Computed values

| compound | space group | system | functional | remark | result |
|---|---|---|---|---|---|
| Au1 F6 Ni1 | R$\bar{3}$ | - | r²SCAN+U | - | total magnetic moment per atom 0.12 μB per atom |
| (10$\bar{1}$1) Co6 Ge6 Sc1 surface | P6/mmm | 3.8 Å film | r²SCAN+rVV10 | doubtful: it includes the strain energy of another functional's geometry | surface energy γ 1.80 J/m^2 |
| (001) P2 Se6 Tl1 Y1 surface | P2$_{1}$ | - | r²SCAN | - | surface energy γ 0.14 J/m^2 |
| Cl4 Eu1 Sr1 | P4/mmm | - | r²SCAN+rVV10 | - | n(Eu 5d) per atom summed over filled states 0.8; centre of gravity of the occupied Eu 5d states with respect to the top of the valence band -5.85 eV; n(Eu 4f) per atom summed over filled states 7.0; centre of gravity of the occupied Eu 4f states with respect to the top of the valence band -0.11 eV; n(Cl 3p) per atom summed over filled states 5.6; centre of gravity of the occupied Cl 3p states with respect to the top of the valence band -5.42 eV |
| Y2GeWO8 | I-4 | - | r²SCAN | - | m$_{e}$* (∥ ab) 1.9 m0 |
| Hg4 S1 Te3 | P$\bar{4}$m2 | p-type transport | r²SCAN+SOC | The undoped crystal's own electrons and holes change the coefficient by 10 μV/K or more up to 10¹⁹ per cm³ at 300 K, up to 10²⁰ at 600 K and up to 10²⁰ at 900 K, and the second set's often at heavier doping and lower temperature too. Those values, of which some even have their sign reversed, hang on the gap, and on giving electrons and holes the same relaxation time. r2SCAN usually makes a gap too narrow | thermopower S with 1e+18 carriers/cm³ at 600 K -52 μV/K; thermopower S with 1e+19 carriers/cm³ at 600 K 10 μV/K; thermopower S with 1e+20 carriers/cm³ at 600 K 146 μV/K; thermopower S with 1e+21 carriers/cm³ at 600 K 59 μV/K |
| KNi(N2HS2)(CN)2 | P21/c | - | r²SCAN+rVV10 | - | electron effective mass m* 1.90 m0 |
| Ga4 Ge1 Sb2 Se1 | I$\bar{4}$2m | at 300 K | r²SCAN+rVV10 | - | third-order force as a percentage of the second-order force for classical thermal displacements 18; 4ph percentage of the scattering rate of heat-carrying modes 11; off-diagonal contribution to lattice thermal conductivity in percent 1 |
| Ni9 Si1 Ti2 | P4/mmm | - | r²SCAN | - | ε″ (interband, 0.5 eV) 20; ε″ (interband, 0.75 eV) 38; ε″ (interband, 1 eV) 53; ε″ (interband, 1.25 eV) 52; ε″ (interband, 1.5 eV) 56; ε″ (interband, 2 eV) 33 |
| Ge1 Rh1 Sr2 | R3m | - | r²SCAN+rVV10 | - | CIELAB lightness 73; CIELAB a* 6; CIE 1976 b* coordinate -7; metric chroma C*$_{ab}$ 9 |
| Sr2ThS4 | Pbam | - | r²SCAN+rVV10 | - | electron mass parallel to the c-axis 0.63 m0; electron effective mass along a 0.88 m0; m$_{e}$* along b 1.3 m0 |
| Mg2 Ni1 Sn2 | I4$_{1}$/amd | - | r²SCAN | - | calculated bandgap 0.00 eV |
| Si0.09375Ge0.90625/Ge on Ge(001) | - | - | HSE06+SOC | - | conduction band offset E$_{c}$(second layer) − E$_{c}$(first layer) -0.000428 eV; valence band offset E$_{v}$(first layer) − E$_{v}$(second layer) -0.0603 eV; calculated bandgap of the first layer 0.776 eV; calculated bandgap of the second layer 0.716 eV |
| La2 Pt5 Zn5 | Pmmm | - | r²SCAN | - | minimum platinum–zinc bond distance d$_{min}$ 2.60 Å; minimum lanthanum–platinum bond distance d$_{min}$ 3.03 Å |
| B35 CoSn(0001)/hexagonal boron nitride (0001) junction | - | - | r²SCAN+rVV10 | this method failed a lab check: work of separation | interface separation energy 0.41 J/m^2 |
| Ca1 Sc2 Se4 | P2/m | - | r²SCAN+rVV10 | - | minimum scandium–selenium bond distance d$_{min}$ 2.66 Å; minimum calcium–selenium bond distance d$_{min}$ 2.88 Å |